Computed values

## Ba2Cu2F2PSb in P4mm, No. 99, lattice fixed to that of Ba2Cu2AsSbF2
DFT-r2SCAN results
average nearest-neighbor distance: 2.546 angstrom
mean P-site bond distance (CN = 4): 2.386 angstrom

## (11-20) Fe2NiPt surface in R-3m, No. 166, thickness t = 7.8 Å
DFT-PBEsol results
average nearest-neighbor distance: 2.436 angstrom
film thickness t from the outermost nuclear positions: 6.729 angstrom
minimum distance between any two atoms: 2.337 angstrom

## (0 0 1) NbPt8 surface in I4/mmm, No. 139, thickness t = 7.8 Å
DFT-r2SCAN results
average nearest-neighbor distance: 2.692 angstrom
film thickness t from the outermost nuclear positions: 5.867 angstrom
minimum distance between any two atoms: 2.656 angstrom

## (1 0 0) MgPt2SnSr surface in I-4m2, No. 119, thickness t = 8.7 Å
DFT-r2SCAN results
average nearest-neighbor distance: 2.745 angstrom
film thickness t from the outermost nuclear positions: 6.645 angstrom
minimum distance between any two atoms: 2.585 angstrom

## (0 1 0) In2Pd2RhSnY3 surface in Amm2, No. 38, thickness t = 6.6 Å
DFT-r2SCAN results
average nearest-neighbor distance: 2.759 angstrom
film thickness t from the outermost nuclear positions: 4.893 angstrom
minimum distance between any two atoms: 2.647 angstrom

## InO8Zn6 in Fm-3m, No. 225, lattice fixed to that of Cu6InO8
DFT-r2SCAN results
average nearest-neighbor distance: 1.933 angstrom
mean Zn-site bond distance (CN = 4): 1.912 angstrom

## (1 1 0) MoTa3W4 surface in P4/mmm, No. 123, thickness t = 9.0 Å
DFT-r2SCAN results
average nearest-neighbor distance: 2.710 angstrom
film thickness t from the outermost nuclear positions: 6.758 angstrom
minimum distance between any two atoms: 2.655 angstrom

## Al2S2Se in Imm2, on the lattice of Ga2S2Se
DFT-r2SCAN results
average nearest-neighbor distance: 2.301 angstrom
mean Al-site bond distance (CN = 4): 2.302 angstrom

## K2AgAuS2 in C2/m, (010) surface, 12.6 Å film
DFT-HSE06 results
average nearest-neighbor distance: 2.631 angstrom
film thickness t from the outermost nuclear positions: 10.05 angstrom
minimum distance between any two atoms: 2.322 angstrom

## (1 0 0) GePt2Si surface in Pmma, No. 51, thickness t = 9.8 Å
DFT-PBEsol results
average nearest-neighbor distance: 2.451 angstrom
film thickness t from the outermost nuclear positions: 7.657 angstrom
minimum distance between any two atoms: 2.406 angstrom

## BaNiO6RhSr in F-43m, No. 216
DFT-PBEsol results
remark: doubtful
average nearest-neighbor distance: 2.115 angstrom
lattice parameter a: 7.821 angstrom

## (0 1 0) orthorhombic F3Gd surface, thickness t = 10.4 Å
DFT-PBEsol results
average nearest-neighbor distance: 2.296 angstrom
film thickness t from the outermost nuclear positions: 9.505 angstrom
minimum distance between any two atoms: 2.252 angstrom

## Co6HfZr2Si6 in C2/m, +3.6% shear strain between [010] and [001]
DFT-r2SCAN results
average nearest-neighbor distance: 2.341 angstrom
minimum first-shell distance around Si: 2.215 angstrom
longest Si bond length in the first coordination shell: 2.352 angstrom

## Ba2SrPbS4 in P2/m, on the lattice of Ba2SrCaS4
DFT-r2SCAN results
average nearest-neighbor distance: 3.047 angstrom
mean Pb-site bond distance (CN = 6): 3.028 angstrom

## In3Ga2P2Sb3 in R3m, +1% uniaxial strain along [0001], other dimensions held
DFT-r2SCAN results
average nearest-neighbor distance: 2.626 angstrom
minimum first-shell distance around Sb: 2.655 angstrom
longest Sb bond length in the first coordination shell: 2.841 angstrom

## Pb5S6Zn in P-3m1, No. 164, lattice fixed to that of Pb5CdS6
DFT-HSE06 results
average nearest-neighbor distance: 2.920 angstrom
mean Zn-site bond distance (CN = 6): 2.726 angstrom